When Ag2InGaTe4 (I-4, No. 82) is calculated with the RPA on the volume (on r2SCAN's orbitals), the V0 (RPA) is 31.82 Å³/atom.